HgCd2BeTe4 in Pc / r2SCAN+rVV10 / magnetic moment per formula unit: 0.00 μB